Simulation summary

At the r²SCAN level, Ca3Re2O7 (space group No. 139) shows a unit cell volume (24 atoms) of 298.7 Å³ and a volume per atom of 12.45 Å³.
According to HSE06, PdSnSe2 (space group No. 166) has a unit cell volume (hexagonal axes) of 252.0 Å³, a number of atoms in the cell of 12 and a volume per atom of 21.00 Å³.
According to HSEsol, MoRh (space group No. 65) has a unit cell volume (Z = 2) of 55.84 Å³ and a volume per atom of 13.96 Å³.
At the B3LYP level, IrSn2 (space group No. 225) shows a unit cell volume (Z = 4) of 268.0 Å³ and a volume per atom of 22.33 Å³.
At the PET-MAD-S 1.6 (machine-learned potential) level, SbTiNbO6 (space group No. 2) shows a unit cell volume (18 atoms) of 221.7 Å³ and a volume per atom of 12.32 Å³.
At the EAM (force field) level, Co5NiCu2 (space group No. 10) shows a unit cell volume (Z = 1) of 90.15 Å³.
At the PBEsol level, In3GaAs4 (space group R3m) shows a unit cell volume (hexagonal axes, 24 atoms) of 644.8 Å³.
At the PET-OMat-S (machine-learned potential) level, LiZnCdGaSe4 (space group I-4) shows a unit cell volume (Z = 2) of 404.5 Å³.
According to PET-OMat-S+D3(BJ) (machine-learned potential), CuInI4 (space group No. 82) has a unit cell volume of 437.9 Å³ and a number of formula units Z of 2.
According to r²SCAN+rVV10, Ba4ZrSe6 (space group No. 167) has a unit cell volume (hexagonal axes) of 2084 Å³, a number of formula units Z of 6 and a volume per atom of 31.57 Å³.
According to PBEsol, InScCu2O2Te2 (space group No. 99) has a unit cell volume of 138.7 Å³ and a number of atoms in the cell of 8.
At the PBE level, Ca3PbN (space group No. 221) shows a unit cell volume of 120.0 Å³ and a number of formula units Z of 1.
According to r²SCAN, HfZr2Ni4Ge4 (space group Immm) has a unit cell volume (22 atoms) of 327.4 Å³.
According to r²SCAN, CrFe2Ge2Sb (space group No. 38) has a unit cell volume of 195.8 Å³ and a number of formula units Z of 2.
At the r²SCAN level, Zr4Fe7Co (space group P-3m1) shows a unit cell volume (12 atoms) of 179.0 Å³.
At the bond-order (force field) level, wurtzite GaAs (space group P63mc) shows a unit cell volume of 90.86 Å³ and a number of atoms in the cell of 4.
According to r²SCAN, Sr2Si3O8 (space group No. 12) has a unit cell volume of 295.0 Å³ and a number of formula units Z of 2.
At the optB88-vdW level, SrAgGaN (space group No. 129) shows a unit cell volume (8 atoms) of 156.9 Å³ and a volume per atom of 19.61 Å³.
At the r²SCAN level, CsIrS2 (space group R3m) shows a unit cell volume (hexagonal axes, Z = 3) of 271.8 Å³ and a volume per atom of 22.65 Å³.
At the HSE06 level, orthorhombic CaF2 shows a unit cell volume (12 atoms) of 150.8 Å³.
At the GFN1-xTB (tight binding) level, In4NPAs2 (space group No. 111) shows a unit cell volume of 195.2 Å³ and a number of formula units Z of 1.
At the r²SCAN+rVV10 level, CrNiF6 (space group No. 148) shows a unit cell volume (hexagonal axes) of 264.5 Å³ and a number of atoms in the cell of 24.
According to rMS-RPBEl, MnFeAl (space group No. 129) (remark: doubtful) has a unit cell volume (Z = 2) of 71.10 Å³.
At the r²SCAN level, β-Y2NCl3 shows a unit cell volume (24 atoms) of 549.5 Å³ and a volume per atom of 22.90 Å³.